First-principles data

| formula | symmetry | system | functional | remark | result |
|---|---|---|---|---|---|
| SnO2 (110) (P4_2/mnm)/GaN (10-10) (P6_3mc) interface | - | - | r2SCAN+rVV10 with HSE06 band edges | - | barrier height for holes going from the film to the substrate -1.57 eV; barrier height for electrons going from the substrate to the film -1.92 eV |
| C28H28Cl2Sn2 | P-1 | - | r2SCAN+rVV10 | - | energy offset between the first and second valence bands 0.01 eV |
| La3Y2Si2O12 | C2/m, #12 | - | HSEsol | - | cell volume per atom 13.1 Å³ per atom |
| MoCr4Ru | F-43m, #216 | - | DFT (r2SCAN) | - | ħω_p (intraband, unscreened) 3.75 eV; energy of the lowest plasmon mode 10.91 eV; −ε′/ε″ (633 nm) 0.26; total solar absorptance of an opaque surface 33 %; luminous transmittance T_lum for a 10 nm thin film 11 %; mean interband ε″ (800–2500 nm) 67 |
| Ti8CoNi3 | P4/mmm, #123 | - | DFT (r2SCAN) | - | net magnetization 0.00 Bohr magnetons per atom |
| Ge | - | (H_i–Al_Ge) defect complex | hybrid DFT (HSE06) | - | pairing energy (Al_Ge (q = -1) + H_i (q = +1) -> (Al_Ge–H_i) (q = 0), > 0 is attractive) 0.68 eV |
| YPu3Te4 | Cmmm, #65 | - | r2SCAN+rVV10 | - | E_f -1.49 eV/atom |
| CaLa2ZrO6 | R-3 | - | DFT (r2SCAN) | - | optical permittivity ε_opt 4.28; lattice contribution to the static dielectric constant 51.8; refractive index 2.07; optical anisotropy Δn 0.058; sub-gap reflectivity R 0.121; electronic part of the polarisability (αel) 18.5 Å³ per formula unit |
| CuBr (110) (F-43m) covered by InGaP2 (100) (P-4m2) [zincblende (110)] | - | - | r2SCAN+rVV10 | - | reversible work per unit area to separate the interface into two free surfaces 1.11 J m-2; min. cross-interface atomic distance 2.17 Å; dipole-induced energy shift at the interface -0.28 eV |
| ordered Cd0.5Zn0.5O | P3m1, #156 | - | DFT (r2SCAN) | - | pressure coefficient of the band gap dE_g/dP -0.6 meV/GPa; calculated V(dE_g/dV) 0.07 eV; calculated V(∂Eg^dir/∂V) 0.07 eV; bulk modulus under hydrostatic loading 118 GPa |
| CuAu (101) coating on tetragonal zirconia-type HfO2 (101) | - | - | r2SCAN+rVV10 with HSE06 band edges | - | electron Schottky barrier 2.46 eV |
| HgCoCl4 | P-42c, #112 | - | r2SCAN+U+rVV10 | - | mh* (ab plane) 1.6 m₀; hole eff. mass (c direction) 20 m₀ |
| CrFe2Ni9 | P4/mmm | - | DFT (r2SCAN) | - | interband imaginary permittivity ε″ at 3 eV 16; interband imaginary permittivity ε″ at 5 eV 5.1 |
| CdWN2 | P63mc | - | r2SCAN+rVV10 | - | cell volume per atom 11.9 Å³ per atom |
| calcite-type GaBO3 | R-3c | - | DFT (r2SCAN) | - | calculated Eg (direct) 5.03 eV |
| C14H26CdN2O14S2 | P-1 | - | hybrid DFT (HSE06) | - | calculated bandgap 3.39 eV |
| La4Sc4SeS | C2/m, #12 | - | DFT (PBEsol) | - | frequency of the lowest Γ-point optical mode (negative values denote imaginary frequencies) 15.90 cm^-1 |
| La3BiO7 | Cmcm, #63 | - | DFT (r2SCAN) | - | zz component of the Bi electric-field-gradient tensor in its principal axis system 28.0 ×10²¹ V/m²; asymmetry parameter η of the Bi EFG tensor 0.38; modulus of the bismuth nuclear quadrupole coupling e²Qq/h 286 MHz; maximum bismuth nuclear quadrupole resonance (NQR) frequency 47.1 MHz |
| C8H5F | P2_1, #4 | - | r2SCAN+rVV10 | - | average net Bader charge per C atom 0.02 e; average net Bader charge per F atom -0.70 e |
| Ag7Au | C2/m | - | EAM (force field) | - | frequency of the lowest Γ-point optical mode (negative values denote imaginary frequencies) 53.28 cm^-1 |
| Ni21Sn2B6 | Fm-3m | - | DFT (r2SCAN) | - | shear modulus G 87 GPa; Young's modulus 233 GPa |
| C6H14Cl2N2O2Zn | P-1, #2 | - | r2SCAN+rVV10 | - | energy offset between the first and second valence bands 0.01 eV |
| Ti5NbCN5 | P3m1, #156 | neutral V_C, 48-atom supercell | DFT (PBEsol) | - | D(E) averaged from about 0.4 eV below to about 0.4 eV above EF 0.388 states/eV per atom |
| ordered Hg0.75Zn0.25S | P-43m, #215 | V_Hg, at the allowed chemical potentials that minimize its formation energy | r2SCAN+rVV10 with HSE06 band edges | further charges may be stable | formation energy (charge +4, Fermi level at VBM) 0.30 eV; formation energy (charge +3, Fermi level at VBM) 0.68 eV; formation energy (charge +2, Fermi level at VBM) 0.86 eV; formation energy (charge 0, Fermi level at VBM) 1.84 eV; formation energy (charge -2, Fermi level at VBM) 2.81 eV |